Calculated properties

We ran r²SCAN+rVV10 on Al(100) [Fm-3m] grown on OsAs2(101) [Pnnm] and found that its shortest nearest-neighbour distance across the interface is 2.45 angstrom and its interface dipole barrier is -0.416 eV. We ran r²SCAN+rVV10 on Cr2AlC(0001) [P6_3/mmc] grown on InSe(0001) [P6_3/mmc] and found that its shortest nearest-neighbour distance across the interface is 2.31 angstrom and its interface dipole barrier is -0.45 eV. When PdAs2(100) [Pa-3] grown on BaTiO3(210) [P4mm] is calculated with r²SCAN+rVV10, the shortest nearest-neighbour distance across the interface is 1.83 angstrom and the interface dipole barrier is 1.74 eV. We ran r²SCAN+rVV10 on ScGe(010) [Cmcm] grown on AlAs(110) [F-43m] and found that its shortest nearest-neighbour distance across the interface is 2.66 angstrom and its interface dipole barrier is -1.85 eV. We ran r²SCAN+rVV10 on R-3m Sb(01-15) on C2/c CaAl4O7(11-1) and found that its shortest nearest-neighbour distance across the interface is 2.57 angstrom and its interface dipole barrier is -1.67 eV. When PtTe(0001) [R-3m] grown on SrCaGe(100) [Pnma] is calculated with r²SCAN+rVV10, the shortest nearest-neighbour distance across the interface is 3.14 angstrom and the interface dipole barrier is 2.40 eV. We ran r²SCAN+rVV10 on NbAs(001) [I4_1md] grown on RuGe(100) [P2_13] and found that its shortest nearest-neighbour distance across the interface is 2.58 angstrom. We ran r²SCAN+rVV10 on I41md NbP(001) on P63mc GaN(10-10) and found that its shortest nearest-neighbour distance across the interface is 2.08 angstrom. We ran r²SCAN+rVV10 on MoN(10-10) [P6_3mc] grown on SrTiO3(100) [Pm-3m] and found that its shortest nearest-neighbour distance across the interface is 1.98 angstrom. When RuB2(001) [Pmmn] grown on ZnAs(001) [Pbca] is calculated with r²SCAN+rVV10, the shortest nearest-neighbour distance across the interface is 2.07 angstrom and the interface dipole barrier is -0.70 eV. When Sn(110) [I4_1/amd] grown on BaCu2Se2(001) [Pnma] is calculated with r²SCAN+rVV10, the shortest nearest-neighbour distance across the interface is 2.58 angstrom and the interface dipole barrier is -0.71 eV. When Fm-3m ErAs(100) on F-43m CdTe(100) is calculated with r²SCAN+rVV10, the shortest nearest-neighbour distance across the interface is 2.64 angstrom and the interface dipole barrier is -0.448 eV. When Fm-3m Al(100) on Pmc21 InGaN2(100) [wurtzite (11-20)] is calculated with r²SCAN+rVV10, the shortest nearest-neighbour distance across the interface is 1.89 angstrom and the interface dipole barrier is 0.72 eV. We ran r²SCAN+rVV10 on LaCu2(10-11) [P6/mmm] grown on InPO4(011) [Cmcm] and found that its shortest nearest-neighbour distance across the interface is 2.26 angstrom and its interface dipole barrier is -2.49 eV. We ran r²SCAN+rVV10 on Ti2AlC(0001) [P6_3/mmc] grown on NiSi3P4(102) [I-42m] and found that its shortest nearest-neighbour distance across the interface is 2.48 angstrom and its interface dipole barrier is -0.19 eV. When CuSe2(010) [Pnnm] grown on Rb2ZnCl4(010) [Pnma] is calculated with r²SCAN+rVV10, the shortest nearest-neighbour distance across the interface is 2.51 angstrom and the interface dipole barrier is 0.20 eV. When Cd(0001) [P6_3/mmc] grown on Bi2Te3(0001) [R-3m] is calculated with r²SCAN+rVV10, the shortest nearest-neighbour distance across the interface is 3.13 angstrom and the interface dipole barrier is -0.298 eV. We ran r²SCAN+rVV10 on GeO2(10-10) [P3_121] grown on TiS2(0001) [P-3m1] and found that its shortest nearest-neighbour distance across the interface is 1.66 angstrom. When Pt2Si(101) [I4/mmm] grown on SiO2(001) [I-42d] is calculated with r²SCAN+rVV10, the shortest nearest-neighbour distance across the interface is 1.67 angstrom and the interface dipole barrier is -2.16 eV. We ran r²SCAN+rVV10 on MnBi(10-10) [P6_3/mmc] grown on Cs2GeF6(110) [Fm-3m] and found that its shortest nearest-neighbour distance across the interface is 3.26 angstrom and its interface dipole barrier is 0.444 eV. We ran r²SCAN+rVV10 on WN(0001) [P-6m2] grown on SrZnO2(001) [Pnma] and found that its shortest nearest-neighbour distance across the interface is 1.75 angstrom and its interface dipole barrier is 2.42 eV. We ran r²SCAN+rVV10 on W(100) [Pm-3n] grown on PbSe(100) [Fm-3m] and found that its shortest nearest-neighbour distance across the interface is 2.51 angstrom. When Fm-3m TiN(100) on Fm-3m AgBr(100) is calculated with r²SCAN+rVV10, the shortest nearest-neighbour distance across the interface is 2.84 angstrom and the interface dipole barrier is -1.20 eV. When Ca(111) [Fm-3m] grown on RuGa2(001) [Fddd] is calculated with r²SCAN+rVV10, the shortest nearest-neighbour distance across the interface is 2.85 angstrom and the interface dipole barrier is -1.69 eV.